Calculated properties

Compound & Symmetry & System & Functional & Remark & Result \\
\hline
SmCoSb$_{2}$ & P4/nmm & recoil-free γ-ray resonance absorption by antimony-121 & r2SCAN meta-GGA & - & mean IS (vs. InSb) 0.18 mm/s \\
ZrWO$_{4}$ & I4$_{1}$/amd & (1 1 2) slab & r2SCAN meta-GGA & - & E$_{surf}$ 1.18 J m-2 \\
TaMoN & P4/nmm & (001) surface & RPBE & - & adsorption energy of atomic carbon at the GGA-RPBE level 4.07 eV \\
YNiRhSi$_{2}$ & I$\bar{4}$m2 & - & r2SCAN meta-GGA & - & volume per atom 15.6 Å3/atom \\
V$_{3}$Cr$_{3}$B$_{4}$ & Amm2 & - & r2SCAN meta-GGA & - & ΔH$_{f}$ -0.55 eV atom⁻¹ \\
Si3Ge11 & R3m & - & PET-OMAD-S (machine-learned potential) & - & lowest optical-branch frequency at the BZ center (negative for an imaginary mode) 36.11 cm⁻¹; orientation-averaged phonon thermal conductivity at 300 K 28.50 W/m-K; κ$_{lat}$ ⊥ c at 300 K 31.76 W/m-K; phonon thermal conductivity along the c-axis at 300 K 21.98 W/m-K; average κ$_{L}$ at 300 K (isotopically pure) 31.82 W/m-K \\
CaPt$_{4}$Bi$_{12}$ & Im$\bar{3}$ & - & r2SCAN+rVV10 & - & Ca 3d partial density of states at the Fermi level per eV per Ca atom 0.33; Pt 5d partial density of states at the Fermi level per eV per Pt atom 0.36; Bi 6s partial density of states at the Fermi level per eV per Bi atom 0.074; Bi 6p partial density of states at the Fermi level per eV per Bi atom 0.46 \\
Pb$_{3}$CdSe$_{2}$Te$_{2}$ & R$\bar{3}$m & +1.5% (11$\bar{2}$0) biaxial strain, out-of-plane dimension fixed & EV93 & - & calculated min. direct gap 1.122 eV \\
iodopyromorphite (Pb$_{5}$(PO$_{4}$)$_{3}$I) & - & - & r2SCAN meta-GGA & - & distance to the convex hull 19 meV per atom; E$_{coh}$ 4.80 eV atom⁻¹; mass per unit volume 7.11 g/cm^3; heat of formation with spin-orbit effects included -1.878 eV atom⁻¹ \\
TbCo2In & Pmma, #51 & - & r2SCAN meta-GGA & - & ΔH$_{f}$ -0.30 eV atom⁻¹ \\
Na$_{2}$Cr$_{2}$O$_{7}$ & P$\bar{1}$ & - & r2SCAN meta-GGA & - & CBM effective mass 8.80 m₀ \\
CuCo$_{2}$(AsO$_{4}$)$_{2}$ & P$\bar{1}$ & - & r2SCAN+U and HSE06 & - & static dielectric constant ε$_{0}$ 7.3 \\
Mn$_{3}$CoGa$_{4}$ & P4/mmm & - & r2SCAN-L & - & density of states N(E) averaged over approximately E$_{F}$ ± 0.2 eV 0.406 states/eV per atom; spin polarization around the Fermi energy -18.47 %; largest atomic spin magnetic moment 2.629 μB \\
Zr$_{8}$V & I4/mmm & +3% (001) biaxial strain, out-of-plane dimension fixed & r2SCAN meta-GGA & - & density of states N(E) averaged over approximately E$_{F}$ ± 0.2 eV 1.547 states/eV per atom; half-trace of the in-plane stress tensor (compression negative) 5.450 GPa \\
RhF$_{3}$ & R$\bar{3}$c & n-type conduction & HSE06+SOC & - & Seebeck coefficient (1e+18 cm⁻³ doping, 900 K) -859 μV/K; Seebeck coefficient (1e+19 cm⁻³ doping, 900 K) -661 μV/K; Seebeck coefficient (1e+20 cm⁻³ doping, 900 K) -462 μV/K; Seebeck coefficient (1e+21 cm⁻³ doping, 900 K) -265 μV/K \\
ZrNbMn$_{4}$ & C2/m & - & r2SCAN meta-GGA & metallic, and in good metals electrons carry most of the heat & B/G ratio 1.03; longitudinal sound velocity 5.44 km/s; speed of sound (transverse waves) 3.54 km/s; average speed of sound 3.88 km/s; characteristic Debye temperature Θ 462 K; κ$_{min}$ 1.1 W/m-K \\
SrLaAl & P6$_{3}$/mmc & (10$\bar{1}$3) slab & r2SCAN meta-GGA & perhaps lowered by a distortion & E$_{surf}$ 0.73 J m-2 \\
Sn5S7 & P-3m1 & +1.6% biaxial strain in the (0001) plane & DFT-LDA & - & volume per atom 22.2 Å3/atom \\
beta-Ga$_{2}$O$_{3}$ & C2/m & S$_{\mathrm{O}}$-Li$_{\mathrm{Ga}}$ pair & HSE06 hybrid DFT & Li_Ga–S_O(+4) has rearranged away from the named sites & metastable (+3/+4) CTL above the VBM 3.00 eV; metastable (+3/+4) CTL below the CBM 1.18 eV \\
Ag$_{4}$In$_{5}$Ga & C2/m & - & r2SCAN meta-GGA & - & spectral width of the indefinite-permittivity range 0.00 eV; average imaginary part of the interband relative permittivity (800–2500 nm) 75 \\
SrCoAl$_{2}$ & Cmcm & - & r2SCAN meta-GGA & - & electron occupation of the 3d subshell per cobalt atom 8.1; occupied Co 3d band centre relative to E$_{F}$ -1.41 eV; electron occupation of the 3p subshell per aluminum atom 2.5; occupied Al 3p band centre relative to E$_{F}$ -2.60 eV \\
La$_{3}$YBi$_{4}$ & Cmmm & - & r2SCAN+rVV10 & - & g(E$_{F}$) 0.094 per eV per atom \\
BaHgSe$_{2}$ & Amm2 & uniaxial strain ∥ [100]: +2% & r2SCAN meta-GGA & - & lattice parameter along the a axis 4.488 Å; unit-cell parameter b 11.65 Å; length of lattice vector c 9.843 Å; mass per unit volume 6.399 g/cm^3; mean distance to the closest neighbouring atom 2.746 Å; smallest first-neighbour distance of selenium 2.482 Å \\
PuB2C & R-3m & - & r2SCAN, Reuss's bound at 300 K & - & B$_{R}$ (300 K, r2SCAN) 146.3 GPa \\